DFT results

[PBE+D3(BJ)] rhombohedral RuBiO3 (R-3): volume of the conventional unit cell (hexagonal axes) = 439.5 Å³, number of atoms in the cell = 30, volume per atom = 14.65 Å³
[SevenNet-l3i5 (machine-learned potential)] HfSiO4 (I41md): volume of the conventional unit cell (24 atoms) = 249.4 Å³
[HSE06+D3] B11 ZrAg: volume of the conventional unit cell = 75.84 Å³, number of atoms in the cell = 4
[PBEsol] orthorhombic Zr2BAs (Cmcm): volume of the conventional unit cell = 260.9 Å³, number of formula units Z = 4
[r²SCAN] hexagonal BaCuSb (P63/mmc): volume of the conventional unit cell (6 atoms) = 175.3 Å³
[r²SCAN] Mg2SiO4 (Fd-3m): volume of the conventional unit cell (56 atoms) = 524.2 Å³, volume per atom = 9.360 Å³
[PET-OMat-S (machine-learned potential)] trigonal Ca2LaS3 (P-3m1): volume of the conventional unit cell (Z = 1) = 144.1 Å³, volume per atom = 24.01 Å³
[r²SCAN] cubic Li4(BH4)(NH2)3 (I213): volume of the conventional unit cell (Z = 8) = 1151 Å³
[r²SCAN+rVV10] triclinic C20H8F2Mn2O8S2 (P-1): volume of the conventional unit cell (Z = 1) = 524.7 Å³
[r²SCAN+rVV10] monoclinic SrCa3Pd2 (C2/m): volume of the conventional unit cell = 758.9 Å³, number of atoms in the cell = 24, volume per atom = 31.62 Å³
[EAM (force field)] Fe3Ni5 (Pmm2): volume of the conventional unit cell = 89.26 Å³, number of formula units Z = 1, volume per atom = 11.16 Å³
[MS2] Sr3TaNbO8 (R3m): volume of the conventional unit cell (hexagonal axes) = 611.8 Å³, number of formula units Z = 3
[r²SCAN] trigonal ScHf2Ru3 (P-3m1): volume of the conventional unit cell = 199.6 Å³, number of formula units Z = 2
[r²SCAN] rhombohedral Ca2NiRh3 (R-3m): volume of the conventional unit cell (hexagonal axes, 18 atoms) = 304.4 Å³
[r²SCAN+D3(BJ)] ilmenite-type MgGeO3 (R-3): volume of the conventional unit cell (hexagonal axes, Z = 6) = 287.9 Å³
[r²SCAN] tetragonal Ca8Mg2NiPt (P-4m2): volume of the conventional unit cell = 1481 Å³, number of atoms in the cell = 48, volume per atom = 30.86 Å³